Stillinger-Weber (force field) predicts that Hg₃Zn₅S₆Te₂ (space group P3m1) (+0.5% uniaxial deformation along [0001]) has an E(ε) − E(0) of 0.166 meV per atom and a uniaxial stress (tension positive) of 0.445 GPa. PET-OMAD-S (machine-learned potential) predicts that α-nickel sulphide (space group P6₃/mmc) ((0001) in-plane biaxial strain of -2.25%, no out-of-plane cell relaxation) has an E(ε) − E(0) of 12.60 meV per atom and a half-trace of the in-plane stress tensor (compression negative) of -7.382 GPa. Stillinger-Weber (force field) predicts that Cd₃ZnSeTe₃ (space group R3m) (under biaxial strain of -2.25% in the (101̄0) plane) has an E(ε) − E(0) of 8.822 meV per atom and a half-trace of the in-plane stress tensor (compression negative) of -2.043 GPa. PET-OMat-S (machine-learned potential) predicts that AuAgS₄ (space group P2/c) (under biaxial strain of +3% in the (001) plane) has an E(ε) − E(0) of 6.030 meV per atom and a half-trace of the in-plane stress tensor (compression negative) of 1.434 GPa. DFT (LDA) gives Mg₂ZnN₂ (space group I4/mmm) (under biaxial strain of -1.2% in the (100) plane) an E(ε) − E(0) of 3.900 meV per atom and a half-trace of the in-plane stress tensor (compression negative) of -4.575 GPa. DFT (PBEsol) gives Co₂Pt₂PdNi (space group P4mm) ((001) in-plane biaxial strain of +1.5%, no out-of-plane cell relaxation) (remark: doubtful) an E(ε) − E(0) of 9.372 meV per atom. rVV10 predicts that HRhS₂ (space group Pmn2₁) (under biaxial strain of +1% in the (010) plane) has an E(ε) − E(0) of 1.594 meV per atom and a half-trace of the in-plane stress tensor (compression negative) of 1.556 GPa. r²SCAN+D3(BJ) predicts that C₄H₅NO₄Se (space group P1̄) (+1.6% uniaxial deformation along [010]) (remark: doubtful: a label or description may not fit the structure that was computed) has an E(ε) − E(0) of 0.061 meV per atom and a uniaxial stress (tension positive) of 0.113 GPa. PET-OMAD-S (machine-learned potential) gives cristobalite-type germanium(IV) oxide (space group P4₁2₁2) (-1% uniaxial deformation along [100]) an E(ε) − E(0) of 0.186 meV per atom and a uniaxial stress (tension positive) of -0.407 GPa. HSE12s gives β-Sn (space group I41/amd) (-3.6% uniaxial strain along [100]) (remark: doubtful) an E(ε) − E(0) of 6.701 meV per atom. DFT (r2SCAN) predicts that mazorite (Ba₃P₂O₈) (under +4.5% shear between [11̄00] and [112̄0]) has an E(ε) − E(0) of 3.151 meV per atom and a shearing stress of 1.526 GPa. PET-OMat-S (machine-learned potential) predicts that ZrIrCo (space group Imma) (-1.5% biaxial strain in the (010) plane) has an E(ε) − E(0) of 8.139 meV per atom and a half-trace of the in-plane stress tensor (compression negative) of -5.798 GPa. MS-B86bl gives 2H-copper aluminum dioxide (-1.5% uniaxial deformation along [11̄00]) an E(ε) − E(0) of 2.024 meV per atom and a uniaxial stress (tension positive) of -4.385 GPa. PET-OMat-S (machine-learned potential) predicts that L10 CoPt (space group P4/mmm) (-2.25% biaxial strain in the (001) plane, other dimensions held) has an E(ε) − E(0) of 13.45 meV per atom and a half-trace of the in-plane stress tensor (compression negative) of -6.288 GPa. DFT (r2SCAN) gives Ag2CdGeTe4 (space group I-42m) (-4.5% uniaxial strain along [100], other dimensions held) an E(ε) − E(0) of 12.12 meV per atom and a uniaxial stress (tension positive) of -2.682 GPa. MACE-MPA-0+D3(BJ) (machine-learned potential) gives Cd2Sn2PSb3 (space group C2) (+1.2% biaxial strain in the (001) plane) an E(ε) − E(0) of 1.151 meV per atom and a half-trace of the in-plane stress tensor (compression negative) of 0.477 GPa. MACE-MPA-0 (machine-learned potential) predicts that wurtzite zinc telluride (under biaxial strain of +3% in the (112̄0) plane) has an E(ε) − E(0) of 13.70 meV per atom and a half-trace of the in-plane stress tensor (compression negative) of 2.395 GPa. DFT (LDA) predicts that Si (space group Ia-3) (+1% biaxial strain in the (111) plane) has an E(ε) − E(0) of 2.036 meV per atom and a half-trace of the in-plane stress tensor (compression negative) of 1.866 GPa. rev-vdW-DF2 gives lithium hydride (LiH) (space group R3m) (under biaxial strain of -4.5% in the (0001) plane) an E(ε) − E(0) of 12.37 meV per atom and a half-trace of the in-plane stress tensor (compression negative) of -5.843 GPa. DFT (PBEsol) predicts that Pb₄SnSTe₄ (space group R3̄m) (under biaxial strain of +1% in the (101̄0) plane) has an E(ε) − E(0) of 1.451 meV per atom and a half-trace of the in-plane stress tensor (compression negative) of 0.736 GPa. MACE-MPA-0 (machine-learned potential) predicts that ordered RuSi₀.₇₅Ge₀.₂₅ (space group R3) (-2.4% uniaxial deformation along [11̄00]) has an E(ε) − E(0) of 7.226 meV per atom and a uniaxial stress (tension positive) of -7.295 GPa. PBEsol+D3(BJ) predicts that B₄PAs₂Sb (space group Pmm2) (under biaxial strain of +1% in the (100) plane) has an E(ε) − E(0) of 2.920 meV per atom and a half-trace of the in-plane stress tensor (compression negative) of 3.515 GPa. hybrid DFT (HSE06) predicts that La₂CrMoO₈ (space group C2) (+1% uniaxial deformation along [001]) (remark: doubtful) has an E(ε) − E(0) of 0.241 meV per atom and a uniaxial stress (tension positive) of 0.702 GPa. SevenNet-0 (machine-learned potential) gives uranium diarsenide (UAs₂) (space group Pnma) (under biaxial strain of +3.6% in the (100) plane) an E(ε) − E(0) of 17.64 meV per atom and a half-trace of the in-plane stress tensor (compression negative) of 3.458 GPa. PET-OMAD-S+D3(BJ) (machine-learned potential) predicts that CuAlSTe (space group Cc) (+3% biaxial strain in the (001) plane) has an E(ε) − E(0) of 7.479 meV per atom and a half-trace of the in-plane stress tensor (compression negative) of 1.948 GPa. GFN1-xTB (tight binding) gives TiSi₃C₄ (space group Amm2) (under biaxial strain of -2% in the (001) plane) an E(ε) − E(0) of 8.320 meV per atom and a half-trace of the in-plane stress tensor (compression negative) of -5.959 GPa. DFT (r2SCAN) predicts that half-Heusler niobium iron antimonide (under biaxial strain of -2% in the (001) plane) has an E(ε) − E(0) of 17.89 meV per atom and a half-trace of the in-plane stress tensor (compression negative) of -8.327 GPa. hybrid DFT (HSE06) predicts that monoclinic wolframite-type cupric tungstate (under biaxial strain of +3% in the (010) plane) (remark: not the ground state; doubtful: two programs disagree under PBEsol) has an E(ε) − E(0) of 11.76 meV per atom and a half-trace of the in-plane stress tensor (compression negative) of 5.458 GPa. Stillinger-Weber (force field) gives wurtzite zinc monosulfide (under +0.75% shear between [0001] and [11̄00]) an E(ε) − E(0) of 0.071 meV per atom and a shearing stress of 0.151 GPa. rigid-ion Morse (force field) gives zircon (ZrSiO₄) ((110) in-plane biaxial strain of +2%, no out-of-plane cell relaxation) an E(ε) − E(0) of 14.40 meV per atom and a half-trace of the in-plane stress tensor (compression negative) of 10.06 GPa. PET-OMat-S (machine-learned potential) gives magnesium aluminium oxide spinel (space group Fd3̄m) (-3% uniaxial deformation along [111]) an E(ε) − E(0) of 9.316 meV per atom and a uniaxial stress (tension positive) of -10.26 GPa.